{"compound": "MgGeAs2", "space_group": "I-42d", "method": "HSE06+SOC", "σa/τ (undoped, 900 K) [×10¹⁸ per Ω m s]": 0.00031, "ratio of c-axis electrical conductivity to relaxation time at 900 K without doping [×10¹⁸ per Ω m s]": 0.00033}
{"compound": "ordered GeSe0.25S0.75", "space_group": "Pm", "method": "r2SCAN+SOC", "remark": "The undoped crystal's own electrons and holes change the coefficient by 10 μV/K or more up to 10¹⁹ per cm³ at 900 K, and the second set's often at heavier doping and lower temperature too. Those values hang on the gap, and on giving electrons and holes the same relaxation time. r2SCAN usually makes a gap too narrow. HSE06 gives these bands a gap of 1.05 eV", "σ/τ (undoped, 600 K) [×10¹⁸ per Ω m s]": 0.0039, "σ/τ (undoped, 900 K) [×10¹⁸ per Ω m s]": 0.099}
{"compound": "TaRhGe", "space_group": "Pnma", "method": "HSE06+SOC", "σa/τ (undoped, 300 K) [×10¹⁸ per Ω m s]": 40, "σa/τ (undoped, 600 K) [×10¹⁸ per Ω m s]": 43, "σa/τ (undoped, 900 K) [×10¹⁸ per Ω m s]": 46, "b-axis electrical conductivity per relaxation time σ/τ of the undoped material at 300 K [×10¹⁸ per Ω m s]": 59, "b-axis electrical conductivity per relaxation time σ/τ of the undoped material at 600 K [×10¹⁸ per Ω m s]": 67, "b-axis electrical conductivity per relaxation time σ/τ of the undoped material at 900 K [×10¹⁸ per Ω m s]": 75}
{"compound": "Zn3Te2Se", "space_group": "Cc", "method": "r2SCAN+SOC", "undoped electrical conductivity over relaxation time along the best-conducting direction at 900 K [×10¹⁸ per Ω m s]": 0.00028, "undoped electrical conductivity normalised by relaxation time τ (second principal axis, 900 K) [×10¹⁸ per Ω m s]": 0.00026, "smallest eigenvalue of the σ/τ tensor at zero doping and 900 K [×10¹⁸ per Ω m s]": 0.00026}
{"compound": "LaBiO2Te", "space_group": "I4mm", "method": "HSE06+SOC", "σ/τ (undoped, 600 K) [×10¹⁸ per Ω m s]": 0.00064, "σ/τ (undoped, 900 K) [×10¹⁸ per Ω m s]": 0.029}
{"compound": "AgTaTeO6", "space_group": "P-31c", "method": "r2SCAN+SOC", "remark": "The undoped crystal's own electrons and holes change the coefficient by 10 μV/K or more up to 10¹⁹ per cm³ at 900 K, and the second set's often at heavier doping and lower temperature too. Those values, of which some even have their sign reversed, hang on the gap, and on giving electrons and holes the same relaxation time. r2SCAN usually makes a gap too narrow. HSE06 gives these bands a gap of 2.26 eV", "σ/τ (undoped, 600 K) [×10¹⁸ per Ω m s]": 0.00051, "σ/τ (undoped, 900 K) [×10¹⁸ per Ω m s]": 0.028}
{"compound": "Ca5Ge3", "space_group": "I4/mcm", "method": "r2SCAN+SOC", "remark": "The undoped crystal's own electrons and holes change the coefficient by 10 μV/K or more up to 10²¹ per cm³ at 300 K, up to 10²¹ at 600 K and up to 10²¹ at 900 K, and the second set's often at heavier doping and lower temperature too. Those values, of which some even have their sign reversed, hang on the overlap, and on giving electrons and holes the same relaxation time. r2SCAN can close a real gap. HSE06 gives these bands no gap", "σ/τ (undoped, 300 K) [×10¹⁸ per Ω m s]": 12, "σ/τ (undoped, 600 K) [×10¹⁸ per Ω m s]": 17, "σ/τ (undoped, 900 K) [×10¹⁸ per Ω m s]": 23}